Calculated properties

According to r2SCAN, Ru2IrNi2Al5 (P4mm) has a volume of the conventional unit cell of 127.2 Å³, a number of formula units Z of 1 and a volume per atom of 12.72 Å³.